Computed values

Compound  Symmetry  System  Method  Remark  CBM depth below vacuum [eV]
Ca6ZrSe8  Fm-3m  (210) surface, ending in Se over Ca4Se2, from the bulk band edges  r²SCAN+rVV10  -  3.10
(11-20) Ru2CaO6 surface  P-31m  10.4 Å thick layer  PBEsol  -  5.05
(10-14) Mn2Y3Sb3O14 surface  R-3m  terminated by half a layer of O, with 3 O beneath, from the bulk band edges  HSE06  -  3.93
(110) YBiAs2O8 surface  I-4m2  terminated by 2 O, with BiAs beneath, from the bulk band edges  r2SCAN  -  3.86
(110) Y2CaSe4 surface  Imma  11.6 Å thick layer  MS1  -  3.30
(011) RbF·H2O surface  Pnma  H-terminated, with O, H and Rb beneath, from the bulk band edges  HSE06  -  -0.37
(11-20) AlSiCN surface  P3m1  AlSiCN-terminated, with AlSiCN beneath, from the bulk band edges  HSE06  -  1.76
BaCuBiTe3  P21/m  (010) surface, 13.2 Å film  r2SCAN  -  3.49
HgZn2Se3  Cc  (010) surface, ending in HgZnSe over Se, from the bulk band edges  HSE06  -  4.71
(101) TiZr3Ba4O12 surface  P4/mmm  terminated by half a layer of BaO, with ZrO2, BaO and TiO2 beneath, from the bulk band edges  r2SCAN  -  2.69
(0001) La2Si3O9 surface  P6_3/m  La-terminated, with 3 O beneath, from the bulk band edges  HSE06  -  -2.52
(110) C12H16AgBF4N4O2 surface  P-4  F-terminated, with HF, AgB, F (out of HF) and N beneath, from the bulk band edges  HSE06  -  2.03
Ag2BrI  -  2D sheet  HSE06@PBE  doubtful  4.04
Sn4Ge4Se5Te3  Pm  2D sheet, 2 layers thick  r²SCAN+rVV10  doubtful  3.86
FeAlF6  R-3  (10-14) surface, ending in F over F and FeAlF2, from the bulk band edges  r²SCAN+U  -  7.76
Sr2CoF6  P21/c  (001) surface, ending in F over Co, from the bulk band edges  r²SCAN+U  -  2.92